At the r2SCAN level, Li2Sr2Ge3 (Cmcm) shows an interband ε2 (3 eV) of 11 and an interband ε2 (5 eV) of 7.2. According to r²SCAN + SOC, Al2Cu5V (P4/mmm) has an orbital moments (spins along c, V) of -0.010 μB and an orbital moments (spins along a, V) of -0.021 μB.